DFT results

1. Ba$_4$BiAsO in I4mm, no. 107: r2SCAN+rVV10 Pugh's ductility index (B/G) 1.87, longitudinal wave speed c$_L$ 3.34 km s⁻¹, shear sound velocity 1.86 km s⁻¹, average sound velocity 2.08 km s⁻¹, Debye characteristic temperature 189 K, κ$_L$,min 0.37 W/mK
2. SrCu$_2$SnSe$_4$ in I222, no. 23: r2SCAN+rVV10 shifted to the HSE06 gap computed absorption threshold measured from the band-gap energy 0.63 eV, energy at which direct absorption first reaches 10 per micrometre 2.34 eV, α at 589 nm (direct transitions only) 3.4 per μm, ideal PCE at 0.5 μm absorber thickness (direct transitions only) 20.8 %
3. Co$_3$Sn$_5$Ge in C2/m, no. 12: r2SCAN meta-GGA C$_{11}$ 187 GPa, C$_{12}$ 21.0 GPa, C$_{13}$ 58.5 GPa, C$_{22}$ 226 GPa, C$_{23}$ 34.2 GPa, C$_{33}$ 148 GPa
4. BaPt$_2$CuZn$_4$ in R$\bar{3}$m, no. 166: r2SCAN meta-GGA V$_{zz}$ at the Ba nucleus -11.7 ×10²¹ V/m², electric field gradient asymmetry η at the barium nucleus 0.00, magnitude of C$_Q$(Ba) 67.0 MHz, max. NQR freq. (Ba) 33.5 MHz, V$_{zz}$ at the Cu nucleus 1.71 ×10²¹ V/m², electric field gradient asymmetry η at the copper nucleus 0.00
5. Sr2CuIn3 in Cm: PET-OMat-S (machine-learned potential) lowest zone-center optical phonon frequency (negative if imaginary) 55.11 cm⁻¹
6. BaY$_2$Se$_4$ in Pnma, no. 62: HSE06 hybrid DFT computed energy gap 2.16 eV
7. BiInS$_2$ in R$\bar{3}$m, no. 166: optB86b-vdW formation energy from the elements -0.39 eV atom⁻¹
8. HgPO₂I in P2₁/m: HSE06+D3 avg. distance from P to its 4 NNs 1.855 Å